Computed values

| crystal | symmetry | method | result |
|---|---|---|---|
| LaBiScAlO$_6$ | P4/n, no. 85 | PBEsol | unit cell volume (Z = 2) 235.8 Å³ |
| YScCu$_6$ | P4/mmm, no. 123 | r²SCAN | volume of the conventional unit cell 119.6 Å³; number of atoms in the cell 8; volume per atom 14.95 Å³ |
| ScAgZn$_2$ | Fm$\bar{3}$m, no. 225 | r²SCAN | unit cell volume (16 atoms) 261.9 Å³ |
| Sr$_2$STe | P4/nmm, no. 129 | r²SCAN | unit cell volume 294.5 Å³; number of formula units Z 2 |